At the DFT (LDA) level, MgCdTe2 (P3m1) shows a cell volume (4 atoms) of 130.1 Å³.
According to DFT (LDA), Ga5Al3N3Sb5 (P3m1) has a cell volume (16 atoms) of 335.0 Å³.
At the revTPSS level, In2Ga6P6SbAs (No. 1) shows a cell volume of 366.4 Å³, a number of formula units Z of 1 and a volume per atom of 22.90 Å³.
At the HSE06+D3 level, La4H8Br3Cl (No. 6) shows a cell volume of 294.9 Å³, a number of atoms in the cell of 16 and a volume per atom of 18.43 Å³.
At the DFT-r2SCAN level, Ga5N4As (No. 44) shows a cell volume of 263.1 Å³, a number of atoms in the cell of 20 and a volume per atom of 13.16 Å³.
According to r²SCAN+rVV10, BeGa2I4 (No. 8) has a cell volume (Z = 2) of 480.1 Å³.
At the rVV10 level, LuSBr (No. 59) shows a cell volume of 168.2 Å³ and a number of atoms in the cell of 6.
At the MACE-MPA-0 (machine-learned potential) level, Zn4SnSiO8 (No. 10) shows a cell volume (14 atoms) of 150.3 Å³ and a volume per atom of 10.74 Å³.
At the DFT-r2SCAN level, Ba2CrN3 (No. 2) shows a cell volume of 215.5 Å³ and a number of formula units Z of 2.
According to r²SCAN+U, Zn2CoF6 (No. 15) has a cell volume (36 atoms) of 414.0 Å³ and a volume per atom of 11.50 Å³.
According to DFT-PBEsol, Na3Li3ZnNi2O6 (No. 157) has a cell volume of 158.3 Å³ and a number of formula units Z of 1.
According to DFT (LDA), TaNiPd2 (No. 139) has a cell volume (8 atoms) of 109.2 Å³.
At the r²SCAN+D3(BJ)+SOC level, BiSAt (No. 11) shows a cell volume of 218.6 Å³ and a number of atoms in the cell of 6.
At the MACE-MPA-0 (machine-learned potential) level, VTa2Si2 (P4/mbm) shows a cell volume of 146.2 Å³ and a number of atoms in the cell of 10.
According to r²SCAN+U, LiV2O4 (Fd-3m) has a cell volume of 558.9 Å³ and a number of atoms in the cell of 56.
According to DFT-PBEsol, ordered In0.5Ga0.5P (No. 43) has a cell volume of 721.9 Å³ and a number of atoms in the cell of 32.